First-principles data

Compound  Space group  Theory  Result
Ba2CmIrO6  Fm-3m  DFT-r2SCAN  volume of the conventional unit cell (40 atoms) 604.4 Å³; volume per atom 15.11 Å³
orthorhombic Cs4Cu3Ag  #25  vdW-DF-cx  unit cell volume (Z = 1) 299.5 Å³; volume per atom 37.43 Å³
HfGe7Se16  P-4  r2SCAN+rVV10  cell volume V (24 atoms) 661.2 Å³; volume per atom 27.55 Å³
monoclinic GaSiO3  #4  DFT-PBEsol  unit-cell volume (Z = 4) 299.4 Å³
orthorhombic Li2Sr3B26  #65  r2SCANh  volume of the unit cell (62 atoms) 602.6 Å³; volume per atom 9.720 Å³
Pb3NBi  Pm-3m  LAK  conventional cell volume (5 atoms) 142.8 Å³
rhombohedral PbSnPAs  #160  DFT-PBE  unit-cell volume (hexagonal axes, 12 atoms) 361.5 Å³
orthorhombic Ca(OH)2·H2O  #36  r2SCAN+D3  unit cell volume (32 atoms) 292.2 Å³
elpasolite K2LiGaF6  #225  DFT-PBE  volume of the conventional unit cell 532.8 Å³; number of formula units Z 4
CeAgCuGe2  I-4m2  MACE-MPA-0 (machine-learned potential)  unit cell volume (Z = 2) 192.3 Å³; volume per atom 19.23 Å³
cubic ScNi4Sn  #216  DFT-PBEsol  volume of the unit cell 315.6 Å³; number of formula units Z 4
monoclinic Ni2AuAgPb4  #10  DFT-HSE06  volume of the unit cell 173.1 Å³; number of atoms in the cell 8
orthorhombic Hf2FeSi  #63  DFT-PBEsol  volume of the unit cell (Z = 4) 254.6 Å³; volume per atom 15.91 Å³
ZnO  F-43m  PBEsol+D3  volume of the unit cell (Z = 4) 94.06 Å³; volume per atom 11.76 Å³
tetragonal molybdenum(IV) fluoride (MoF4)  #139  r2SCAN+U+rVV10  unit cell volume 250.4 Å³; number of atoms in the cell 20
ScCdNi4  F-43m  r2SCAN+rVV10  unit-cell volume 312.4 Å³; number of atoms in the cell 24; volume per atom 13.02 Å³